DFT results

Hf$_4$Al$_3$C$_6$ in P6$_3$/mmc
functional: DFT (r2SCAN)
unit cell volume (26 atoms): 311.5 Å³